compound & symmetry & case & functional & remark & result \\
\hline
La3Ga & I4/mmm, No. 139 & - & PBEsol & without LO-TO splitting & ω_max(Γ) 110 cm^-1 \\
AlV3O9 & C2/c, No. 15 & - & r2SCAN & - & pressure dependence ∂ν_i/∂P of the highest-frequency vibration 3.8 cm-1/GPa; mode Grüneisen parameter of the highest-frequency phonon 0.18; minimum of −∂ln ω_i/∂ln V over modes with ω_i ≥ 50 cm-1 -1.7; bulk modulus (K) 48 GPa \\
Sr2TiO3F2 & P4/nmm, No. 129 & - & HSE06+BSE & - & lowest direct exciton binding energy 1.044 eV; lowest dipole-allowed exciton energy 3.666 eV; index of refraction n at a wavelength of 589 nm accounting for electron-hole attraction 1.913 \\
DyTiSi & P4/nmm, No. 129 & - & r2SCAN & - & shear modulus G 60 GPa; elastic modulus 148 GPa \\
alpha-quartz SiO2 & P3221 & As on Si's site next to Ge on Si's site & HSE06 & - & metastable (+1/0) level relative to the valence band maximum 4.44 eV; metastable (+1/0) level's depth below the conduction band minimum 3.34 eV \\
C16H15FN2Pd & C2/c, No. 15 & - & r2SCAN+rVV10 & - & average N Bader charge -1.27 e; average H Bader charge 0.09 e; average Pd Bader charge 0.70 e; average C Bader charge 0.08 e; average F Bader charge -0.77 e \\
Nb4W3Mo2 & P-3m1 & - & r2SCAN & - & volume 16.6 Å³ per atom \\
KRbHgTe & F-43m, No. 216 & - & HSE06 & - & calculated lowest direct bandgap 2.472 eV; median photon energy of the optical transitions 3.864 eV \\
ZrAg5 & P-62m & - & r2SCAN+SOC & - & E_form 0.01 eV per atom \\
Cu2GaRuO4 & P-3m1 & - & r2SCAN & - & electric field gradient (EFG) V_zz at copper nuclei -8.07 ×10²¹ V/m²; quadrupole asymmetry parameter for copper 0.01; absolute value of eQV_zz/h at the copper nucleus 43.0 MHz; highest nuclear quadrupole resonance frequency of copper 21.5 MHz; electric field gradient (EFG) V_zz at gallium nuclei 3.93 ×10²¹ V/m²; quadrupole asymmetry parameter for gallium 0.70 \\
quartz-type GeO2 & - & P_Ge-V_O associate & HSE06 & - & metastable (+2/+1) level relative to the valence band maximum 1.69 eV; metastable (+2/+1) level's depth below the conduction band minimum 3.78 eV \\
CmTeCl & P4/nmm, No. 129 & at a temperature of 600 K & r2SCAN+rVV10 & - & median mean free path Λ of thermal energy carriers 4.6 nm; median v_g of heat-carrying phonons 2.0 km s⁻¹; median phonon scattering time for heat-carrying modes 2.9 ps \\
K2HfRuO6 & Fm-3m, No. 225 & - & BLYP & doubtful: it includes the strain energy of another functional's geometry & E_form -2.12 eV per atom \\
RbYF4 & P4/mmm, No. 123 & - & evGW0@PBEsol & - & calculated lowest direct bandgap 10.33 eV \\
Li3Cu4SnO8 & C2/m, No. 12 & - & r2SCAN & - & per-atom electron population of the occupied Cu(3d) states 9.2; centre of gravity of the occupied Cu 3d states with respect to the Fermi energy -2.75 eV; per-atom electron population of the occupied Sn(5s) states 0.6; centre of gravity of the occupied Sn 5s states with respect to the Fermi energy -7.48 eV; per-atom electron population of the occupied Sn(5p) states 0.9; centre of gravity of the occupied Sn 5p states with respect to the Fermi energy -5.38 eV \\
SrZnF4 & I41/a, No. 88 & point defect S_F, growth conditions most conducive to defect formation & r2SCAN with HSE06 band edges & further charges may be stable & E_f(q = +3, E_F = E_VBM) -6.29 eV; E_f(q = +2, E_F = E_VBM) -3.19 eV; E_f(q = +1, E_F = E_VBM) -0.68 eV; E_f(q = 0, E_F = E_VBM) 2.52 eV; E_f(q = -1, E_F = E_VBM) 6.25 eV \\
Ba7Zr(BO3)6 & R-3, No. 148 & at a temperature of 300 K & r2SCAN & - & frequency below which phonons contribute 50% of κ_L 36 cm^-1; frequency below which phonons contribute 90% of κ_L 154 cm^-1 \\
CrHBr4 & C2/c, No. 15 & - & r2SCAN+U+rVV10 & - & absolute value of eQV_zz/h at the hydrogen nucleus 0.032 MHz; highest nuclear quadrupole resonance frequency of hydrogen 0.025 MHz \\
Ba2MgAg4Ge3 & P-4m2, No. 115 & - & r2SCAN & - & color coordinate L* 77; CIELAB a* 1; CIE b* 10; C* 10 \\
V3MoO6 & R3, No. 146 & - & HSE06 & - & HSE06 bulk modulus 225 GPa; HSE06 shear modulus G 74 GPa; Young's modulus calculated with HSE06 201 GPa \\
Na3VBr6 & C2, No. 5 & - & r2SCAN+U+rVV10 & - & average electron effective mass 7.90 m_0 \\
La2Au3Zn4Al & P-4m2, No. 115 & - & r2SCAN & - & elastic modulus c11 116 GPa; elastic modulus c12 69.1 GPa; elastic modulus c13 84.5 GPa; elastic modulus c33 119 GPa; elastic modulus c44 35.1 GPa; elastic modulus c66 12.9 GPa \\
LaRhSn & P-62m, No. 189 & - & r2SCAN & - & imaginary dielectric function ε_2 (interband only) at 3 eV 14; imaginary dielectric function ε_2 (interband only) at 5 eV 9.1 \\
Sr3Au2O4 & Pnnm, No. 58 & - & r2SCAN & - & magnetic moment per atom 0.00 Bohr magnetons per atom \\
PtPd3Ge2Si2 & Amm2, No. 38 & - & PBEsol & - & room-temperature resistivity 11.6 μΩ-cm \\
Ca2NiRh4As3 & P-4m2, No. 115 & - & r2SCAN & - & elastic modulus c11 181 GPa; elastic modulus c12 98.9 GPa; elastic modulus c13 119 GPa; elastic modulus c33 200 GPa; elastic modulus c44 43.2 GPa; elastic modulus c66 51.6 GPa \\
TlScTe2 & R-3m, No. 166 & - & r2SCAN and r2SCAN+rVV10 & - & frequency of the highest polar LO mode 252 cm^-1 \\
K3Tm2BiTe6 & C2/m & - & r2SCAN+rVV10 & - & volume 34.9 Å³ per atom \\
Tl2OsCl4F2 & C2/m, No. 12 & - & r2SCAN+rVV10 & - & absolute local spin moment on Os including SOC 0.90 Bohr magnetons \\
Sc2PBi & P63/mmc, No. 194 & (11-20) slab, thickness t = 3.8 Å & PBEsol & - & γ_surf 0.99 J/m2 \\
Y6Ni2Pt & Immm, No. 71 & - & r2SCAN & - & unscreened Drude plasma energy 1.63 eV; unscreened plasma energy (minimum over polarisation directions) 1.30 eV; lowest bulk plasmon energy 12.07 eV; quasi-static Q_LSPR (−ε_1/ε_2) at 633 nm 0.11; total solar absorptance of an opaque surface 43 %; luminous transmittance T_lum for a 10 nm thin film 25 % \\
NaCuZrS3 & Cmcm, No. 63 & - & r2SCAN with spin–orbit coupling & The undoped crystal's own electrons and holes change the coefficient by 10 μV/K or more up to 10¹⁸ per cm³ at 600 K and up to 10¹⁹ at 900 K, and the second set's often at heavier doping and lower temperature too. Those values hang on the gap, and on giving electrons and holes the same relaxation time. r2SCAN usually makes a gap too narrow. HSE06 gives these bands a gap of 1.40 eV & Seebeck coefficient S_a of the undoped material at 600 K -65 μV/K; Seebeck coefficient S_a of the undoped material at 900 K -84 μV/K; S_b (undoped, 600 K) -707 μV/K; S_b (undoped, 900 K) -387 μV/K; c-axis Seebeck coefficient α_c (undoped, T = 600 K) 669 μV/K; c-axis Seebeck coefficient α_c (undoped, T = 900 K) 514 μV/K \\